Computed values

ZnNaSeH (R-3m), neutral sodium on the zinc site, 32-atom cell; DFT (r2SCAN); largest atomic shift in the host crystal 0.602 Å